First-principles data

With PET-OMat-S (machine-learned potential), we obtain for InGaSbP (space group R3m) a cell volume (hexagonal axes) of 1358 Å³ and a number of atoms in the cell of 48.
Calculations on Al$_{4}$Si$_{4}$TeSe$_{3}$ (space group Pm) with rev-vdW-DF2 yield a cell volume (12 atoms) of 295.0 Å³ and a volume per atom of 24.58 Å³.
With SevenNet-0 (machine-learned potential), we obtain for Mn$_{3}$SeTe$_{2}$ (space group Imm2) a cell volume (Z = 2) of 361.6 Å³ and a volume per atom of 30.13 Å³.
Calculations on Y$_{2}$S (space group P6$_{3}$mc) with r²SCAN yield a cell volume (Z = 2) of 156.9 Å³.
Calculations on NiP$_{4}$ (space group P2$_{1}$/c) with r²SCAN yield a cell volume of 150.8 Å³ and a number of formula units Z of 2.
Calculations on chalcopyrite CuAlS$_{2}$ with PET-OMAD-S (machine-learned potential) yield a cell volume (Z = 4) of 288.8 Å³.
With r2SCAN+rVV10, we obtain for Ge$_{2}$ZrTiO$_{6}$ (space group I4mm) a cell volume of 263.6 Å³ and a number of formula units Z of 2.
Calculations on ScBN$_{2}$ (space group P$\bar{6}$2m) with r2SCAN+rVV10 yield a cell volume of 128.6 Å³ and a number of formula units Z of 3.
With r²SCAN, we obtain for Hf$_{2}$Ga$_{2}$Al$_{3}$ (space group C2/m) a cell volume (14 atoms) of 239.0 Å³.
With r²SCAN, we obtain for MgSi$_{3}$ (space group P$\bar{3}$) a cell volume (Z = 18) of 1480 Å³ and a volume per atom of 20.56 Å³.
With r²SCAN, we obtain for KMoSe$_{2}$ (space group Cmmm) a cell volume (32 atoms) of 891.5 Å³ and a volume per atom of 27.86 Å³.
Calculations on AcPo (space group Pm$\bar{3}$m) with PBE yield a cell volume (Z = 1) of 72.50 Å³.
Calculations on Hf4Te3SH4Br4 (space group R3m) with r2SCAN+D3(BJ) yield a cell volume (hexagonal axes) of 966.7 Å³ and a number of atoms in the cell of 48.
With r²SCAN, we obtain for SrNiNpS$_{3}$ (space group Cmcm) a cell volume of 513.1 Å³ and a number of atoms in the cell of 24.
With PBE, we obtain for DyPd2Ga (space group No. 225) a cell volume (16 atoms) of 290.9 Å³.
With r²SCAN, we obtain for Sc$_{4}$S$_{3}$ (space group R$\bar{3}$m) a cell volume (hexagonal axes, Z = 3) of 398.4 Å³.
With PBEsol+D3(BJ)+U, we obtain for LuBi2O4Cl (space group P4/mmm) a cell volume of 124.3 Å³ and a number of atoms in the cell of 8.
Calculations on CaF$_{2}$ (space group Pmc2$_{1}$) with PBE yield a cell volume of 88.09 Å³ and a number of formula units Z of 2.
Calculations on Mn$_{2}$CuCoSe$_{4}$ (space group P$\bar{4}$2m) with r²SCAN (remark: doubtful: it relaxed to a cell whose proportions differ from the given one's by over 8%) yield a cell volume of 192.7 Å³ and a number of formula units Z of 1.
Calculations on CuInS$_{2}$ (space group P6$_{3}$/mmc) with SevenNet-l3i5 (machine-learned potential) yield a cell volume of 190.6 Å³, a number of formula units Z of 2 and a volume per atom of 23.82 Å³.
With PET-OMat-S (machine-learned potential), we obtain for V$_{6}$GeAs (space group Pm$\bar{3}$) a cell volume of 107.1 Å³ and a number of atoms in the cell of 8.
With SevenNet-0 (machine-learned potential), we obtain for SrPdAlSi2 (space group I-4m2) a cell volume of 191.7 Å³ and a number of formula units Z of 2.
With r²SCAN, we obtain for Ca$_{3}$Ag$_{4}$Au$_{3}$ (space group P2$_{1}$/m) a cell volume of 877.2 Å³ and a number of formula units Z of 4.
With HSE06, we obtain for BeSn(BO$_{3}$)$_{2}$ (space group R$\bar{3}$) a cell volume (hexagonal axes) of 252.9 Å³, a number of atoms in the cell of 30 and a volume per atom of 8.430 Å³.